Computed values

[PBE+U] FeSnAs2O8 (space group #12): conventional cell volume (Z = 2) = 319.4 Å³
[PET-MAD-S 1.6 (machine-learned potential)] MoO3 (space group P4/nmm): conventional cell volume = 113.7 Å³, number of formula units Z = 2, volume per atom = 14.21 Å³
[SevenNet-l3i5 (machine-learned potential)] GaInO3 (space group #8): conventional cell volume = 249.7 Å³, number of formula units Z = 4
[SCAN+rVV10] PbGeS2 (space group #38): conventional cell volume (8 atoms) = 181.0 Å³
[r2SCAN meta-GGA] TiRh2 (space group #12): conventional cell volume (12 atoms) = 171.1 Å³
[PET-MAD-S 1.6 (machine-learned potential)] W2GeSi3 (space group #8): conventional cell volume (12 atoms) = 165.1 Å³, volume per atom = 13.76 Å³
[HSEsol] K3O4Cl (space group #139): conventional cell volume (Z = 2) = 322.8 Å³, volume per atom = 20.18 Å³
[r²SCAN+D3(BJ)] BeZn2CdSeTe3 (space group #6): conventional cell volume = 213.0 Å³, number of atoms in the cell = 8